{"formula": "cesium scandium cadmium bromide (CsScCdBr6)", "sg": "P312, No. 149", "xc": "r2SCAN", "cell volume [Å³]": 352.8, "number of formula units Z": 1}
{"formula": "Ti2GeSi3", "sg": "Cm", "xc": "PBEsol", "cell volume [Å³]": 171.4, "number of atoms in the cell": 12}
{"formula": "Ta4Sc2O2Se11", "sg": "P-1, No. 2", "xc": "r2SCAN+rVV10", "cell volume (19 atoms) [Å³]": 441.4, "volume per atom [Å³]": 23.23}
{"formula": "hafnium niobium nitride (Hf4NbN5)", "sg": "I4/m, No. 87", "xc": "r2SCAN", "cell volume [Å³]": 229.0, "number of formula units Z": 2}
{"formula": "rubidium palladium fluoride (Rb2PdF5)", "sg": "P4/mmm, No. 123", "xc": "r2SCAN+rVV10", "cell volume [Å³]": 149.0, "number of formula units Z": 1}
{"formula": "gallium aluminum nitride (Ga3AlN4)", "sg": "I-42m, No. 121", "xc": "PBEsol+D3(BJ)", "cell volume (16 atoms) [Å³]": 177.1}
{"formula": "β-CuCl", "xc": "revPBE", "cell volume [Å³]": 83.68, "number of formula units Z": 2}
{"formula": "Sc4AsTe2Se2", "sg": "C2/m, No. 12", "xc": "PBEsol", "cell volume [Å³]": 422.6, "number of formula units Z": 2}
{"formula": "Lu3Si2F", "sg": "P-4m2", "xc": "PBE", "remark": "doubtful: it relaxed to a cell whose proportions differ from the given one's by over 8%", "cell volume (6 atoms) [Å³]": 132.4}
{"formula": "intermetallic Ir2Zn3Sn5", "sg": "P3, No. 143", "xc": "r2SCAN", "cell volume [Å³]": 1530, "number of atoms in the cell": 70, "volume per atom [Å³]": 21.86}
{"formula": "SiGe", "sg": "R3m, No. 160", "xc": "PBEsol", "cell volume (hexagonal axes) [Å³]": 514.7, "number of formula units Z": 12}
{"formula": "α-GeTe", "sg": "R3m", "xc": "PW91", "cell volume (hexagonal axes) [Å³]": 169.2, "number of atoms in the cell": 6, "volume per atom [Å³]": 28.21}
{"formula": "Cd2Mg2Se2TeS", "sg": "P1, No. 1", "xc": "r2SCAN", "cell volume (8 atoms) [Å³]": 225.2, "volume per atom [Å³]": 28.15}
{"formula": "vanadium rhenium selenide (VReSe4)", "sg": "Cm, No. 8", "xc": "r2SCAN+D3(BJ)", "cell volume [Å³]": 242.3, "number of formula units Z": 2}
{"formula": "intermetallic Ni2CoIn3", "sg": "Cmmm, No. 65", "xc": "PET-OMat-S (machine-learned potential)", "cell volume [Å³]": 209.8, "number of atoms in the cell": 12}
{"formula": "cesium silver chloride (CsAgCl3)", "sg": "I4/mmm, No. 139", "xc": "HSEsol", "cell volume (Z = 4) [Å³]": 556.2}
{"formula": "La4PAsSb2", "sg": "P2/m", "xc": "r2SCAN", "cell volume [Å³]": 255.6, "number of atoms in the cell": 8, "volume per atom [Å³]": 31.95}
{"formula": "ScSbS3", "sg": "P2_1/m, No. 11", "xc": "rVV10", "cell volume (Z = 2) [Å³]": 238.3}
{"formula": "intermetallic MgSrPdAg", "sg": "R3m, No. 160", "xc": "SevenNet-0 (machine-learned potential)", "cell volume (hexagonal axes, 12 atoms) [Å³]": 301.7}
{"formula": "intermetallic TiPt2In", "sg": "P4/mmm, No. 123", "xc": "LDA", "remark": "doubtful: it relaxed to a cell whose proportions differ from the given one's by over 8%", "cell volume [Å³]": 65.53, "number of formula units Z": 1}
{"formula": "orthorhombic perovskite PbCsBr3", "xc": "PBE", "cell volume (20 atoms) [Å³]": 839.0}
{"formula": "Pb2MgS2Se", "sg": "P-3m1, No. 164", "xc": "PBEsol", "cell volume [Å³]": 142.8, "number of formula units Z": 1}
{"formula": "Al5PAs3Sb", "sg": "Cm", "xc": "r2SCAN", "cell volume [Å³]": 471.0, "number of atoms in the cell": 20}
{"formula": "FeNi", "sg": "Pm-3m", "xc": "MEAM (force field)", "cell volume [Å³]": 23.23, "number of formula units Z": 1}